| Compound | Symmetry | System | Method | Result |
|---|---|---|---|---|
| C<sub>7</sub>H<sub>9</sub>N | Fdd2 | 2 GPa | rVV10 | calculated minimum direct energy gap 3.824 eV |
| Cd<sub>5</sub>MgS<sub>6</sub> | P3m1 | - | DFT (r2SCAN) | calculated minimum direct energy gap 1.829 eV |
| AlGa<sub>7</sub>TeSe<sub>7</sub> | P3m1 | +1% [1-100] uniaxial strain, lateral dimensions fixed | HSE06+D3 | calculated minimum direct energy gap 1.483 eV; elastic strain energy 0.059 meV per atom; uniaxial stress (+ tensile, − compressive) 0.885 GPa |
| BaCa3Mg4Sb4H4 | I4mm | - | hybrid DFT (HSE06) | calculated minimum direct energy gap 0.834 eV |
| AlGaAsSb | P3m1 | - | LDA (VWN) | calculated minimum direct energy gap 0.153 eV |
| AlB<sub>2</sub>P<sub>2</sub>As | I-4m2 | -1% (001) biaxial strain | GW (G0W0 from r2SCAN) | calculated minimum direct energy gap 1.597 eV |
| SbIn<sub>3</sub>Te<sub>6</sub> | P2<sub>1</sub>/m | - | vdW-DF-cx | calculated minimum direct energy gap 0.532 eV |
| VCu<sub>3</sub>S<sub>4</sub> | I-42m | - | mBJ | calculated minimum direct energy gap 0.450 eV |
| GeSi2 | I41/amd | - | DFT (PBEsol) | calculated minimum direct energy gap 0.359 eV |
| InTlF<sub>3</sub> | C2/m | (110) facet, slab thickness = 8.4 Å | HISS | calculated minimum direct energy gap 4.302 eV |
| Ga6N2P3As | P3m1 | - | MN15 | calculated minimum direct energy gap 1.296 eV |
| ZnCd<sub>2</sub>MgS<sub>4</sub> | R3m | - | HSE03 | calculated minimum direct energy gap 2.339 eV; harmonic average of the effective mass of holes over crystal directions 0.522 m_e; Hill-averaged shear modulus G<sub>H</sub> 21.52 GPa; Young's modulus E in the Hill approximation 57.80 GPa; elastic constant C<sub>11</sub> 94.94 GPa; elastic constant C<sub>12</sub> 45.71 GPa |
| Li<sub>2</sub>RbCs<sub>3</sub>P<sub>2</sub> | Pm | - | hybrid DFT (HSE06) | calculated minimum direct energy gap 1.580 eV |
| Ga<sub>3</sub>InS<sub>4</sub> | R3m | 4 GPa | r2SCAN+D3(BJ) | calculated minimum direct energy gap 1.813 eV |
| Ga4AlP4Sb | Imm2 | - | DFT (r2SCAN) | calculated minimum direct energy gap 1.052 eV |
| TeSe<sub>2</sub> | R-3m | - | HSE06+D3 | calculated minimum direct energy gap 0.626 eV |